DFT results

| crystal | symmetry | theory | remark | result |
|---|---|---|---|---|
| SrCuN | P4_2/mmc | r²SCAN | - | volume of the unit cell (Z = 2) 103.9 Å³ |
| ThPt2Ge2 | I4/mmm | PBEsol | - | volume of the unit cell (10 atoms) 187.9 Å³ |
| CrCo6Ga5 | Cmmm | r²SCAN | - | volume of the unit cell (24 atoms) 279.6 Å³ |
| MgZn2Te3 | P-4m2 | PBEsol | - | volume of the unit cell (12 atoms) 355.5 Å³ |
| AlGeP | P3m1 | rSCAN | - | volume of the unit cell 127.9 Å³; number of atoms in the cell 6 |
| Mo15N16 | Cm | r²SCAN | - | volume of the unit cell (Z = 2) 634.3 Å³; volume per atom 10.23 Å³ |
| InNb3O9 | P2_1/m | r²SCAN | - | volume of the unit cell 313.0 Å³; number of atoms in the cell 26 |
| Pb2SnTiO6 | R3m | PBEsol | - | volume of the unit cell (hexagonal axes, 30 atoms) 388.9 Å³ |
| Sn4Ge9Si3 | Cm | TPSS | - | volume of the unit cell 823.3 Å³; number of formula units Z 2 |
| rock-salt gadolinium nitride | - | r2SCAN+rVV10 | - | volume of the unit cell (8 atoms) 121.9 Å³ |
| TaW2 | Fmmm | PBE | - | volume of the unit cell (12 atoms) 201.4 Å³ |
| Sc2Ge3Br12 | P-31m | r2SCAN+rVV10 | - | volume of the unit cell (17 atoms) 504.4 Å³; volume per atom 29.67 Å³ |
| ScRh6P4 | P-6 | r²SCAN | - | volume of the unit cell (11 atoms) 154.0 Å³ |
| VPdS2 | R-3m | r²SCAN | - | volume of the unit cell (hexagonal axes) 191.7 Å³; number of formula units Z 3 |
| CaLaPt4 | Immm | r2SCAN+SOC | - | volume of the unit cell 267.1 Å³; number of atoms in the cell 12 |
| RaSc2Os | P4/nmm | r²SCAN | - | volume of the unit cell 281.5 Å³; number of atoms in the cell 8 |
| HfZrNbN3 | I4mm | PBE | - | volume of the unit cell (12 atoms) 138.8 Å³; volume per atom 11.57 Å³ |
| TiNbMoCo | F-43m | HSE06 | - | volume of the unit cell 243.6 Å³; number of formula units Z 4 |
| YScPd2 | P4/mmm | r²SCAN | - | volume of the unit cell 78.56 Å³; number of formula units Z 1 |
| Y6ScGaN8 | P2/m | r2SCAN-L | - | volume of the unit cell 217.4 Å³; number of atoms in the cell 16 |
| Cu2Be2GeO5 | Cmc2_1 | r²SCAN | - | volume of the unit cell 382.4 Å³; number of atoms in the cell 40; volume per atom 9.560 Å³ |
| DyAl2Si2 | P-3m1 | PBEsol | not the ground state | volume of the unit cell (5 atoms) 98.13 Å³ |
| α-aluminum | - | PBE | - | volume of the unit cell 65.87 Å³; number of atoms in the cell 4; volume per atom 16.47 Å³ |
| AcTh3Ru4 | Pm | r²SCAN | - | volume of the unit cell (8 atoms) 184.9 Å³ |
| strontium titanate (SrTiO3) | R-3 | r²SCAN | - | volume of the unit cell (hexagonal axes, 30 atoms) 396.8 Å³ |
| In2Al3P5 | I-4m2 | r²SCAN | - | volume of the unit cell 449.4 Å³; number of atoms in the cell 20 |
| ZnPdSb2F16 | P-1 | r2SCAN+rVV10 | - | volume of the unit cell (Z = 1) 279.2 Å³ |
| TiMoS4 | P-6m2 | PBE+D3(BJ) | - | volume of the unit cell 106.4 Å³; number of formula units Z 1 |
| Sc6Zn2CS | C2/m | r²SCAN | - | volume of the unit cell (20 atoms) 380.9 Å³ |
| Sn7GeSi4C4 | Cm | PET-OMat-S (machine-learned potential) | - | volume of the unit cell (32 atoms) 606.8 Å³ |
| InGa3P3As | Pm | r²SCAN | - | volume of the unit cell 177.2 Å³; number of atoms in the cell 8 |
| Ag2Nb2SeS5 | Cm | PET-OMAD-S (machine-learned potential) | - | volume of the unit cell 363.3 Å³; number of atoms in the cell 20 |